DFT results

Calculations on KHgB2CN [Cm] with r²SCAN+rVV10 yield a formation energy from the elements of -0.48 eV atom⁻¹.
Calculations on the 193Ir Mössbauer parameters of Ir₅Ga₆ [Immm] with r²SCAN yield a ⟨δ⟩ relative to Ir metal of -0.96 mm/s.
With r²SCAN, we obtain for Pt₅S [C2/m] a ΘD (elastic) of 234.0 K.
Calculations on an arsenic-for-selenium substitution in Ba₂TeSe₂ [I4/mmm] with r²SCAN+rVV10 with HSE06 band edges yield a PL FWHM (300 K, electron capture, initial charge 0) of 0.34 eV.
With r²SCAN, we obtain for LaY2Al [P4/mmm] a net spin moment of 0.00 μ_B/atom.
Calculations on ZrCu₂Zn₁₀ [Fmmm] with r²SCAN yield an ε2^inter(0.5 eV) of 72, an ε2^inter(0.75 eV) of 59, an ε2^inter(1 eV) of 44, an ε2^inter(1.25 eV) of 32, an ε2^inter(1.5 eV) of 24 and an ε2^inter(2 eV) of 17.
Calculations on o-silicon monophosphide with r²SCAN + spin-orbit coupling yield an intrinsic electron or hole concentration at 900 K of 3e+16 per cm³.
With r²SCAN, we obtain for CuFe2Rh3S8 [R3m] an energy above the convex hull of 11 meV per atom, an atomisation energy per atom of 4.38 eV atom⁻¹ and a density of 5.15 g/cc.